Calculations on PtCuPS₂ in Cmc2₁, No. 36 with r2SCAN yield a largest longitudinal component of the piezoelectric stress tensor in any direction of 0.27 C m⁻², a longitudinal d_max of 1.8 pC/N, a largest shear component of the piezoelectric strain tensor of 5.2 pC/N, an absolute hydrostatic piezoelectric constant dh of 0.2 pC/N, an effective g33 along the optimum direction of 10.7 mV m/N and a (k_t²)_max of 0.1 %.
With r2SCAN, we obtain for Y2Cu2O2TeSe in P4mm a largest longitudinal component of the piezoelectric stress tensor in any direction of 0.21 C m⁻², a longitudinal d_max of 3.1 pC/N, a largest shear component of the piezoelectric strain tensor of 6.9 pC/N, an absolute hydrostatic piezoelectric constant dh of 1.4 pC/N, an effective g33 along the optimum direction of 19.8 mV m/N and a (k_t²)_max of 0.3 %.
Calculations on AlScMgO₄ in R3m, No. 160 with r2SCAN yield a largest longitudinal component of the piezoelectric stress tensor in any direction of 0.79 C m⁻², a longitudinal d_max of 4.4 pC/N, a largest shear component of the piezoelectric strain tensor of 6.6 pC/N, an absolute hydrostatic piezoelectric constant dh of 0.6 pC/N, an effective g33 along the optimum direction of 42.6 mV m/N and a (k_t²)_max of 2.2 %.
Calculations on Zr(H2PO4)(PO4)·2H2O in P21 with r2SCAN+rVV10 and r2SCAN yield a largest longitudinal component of the piezoelectric stress tensor in any direction of 0.14 C m⁻² and an absolute hydrostatic piezoelectric constant dh of 1.6 pC/N.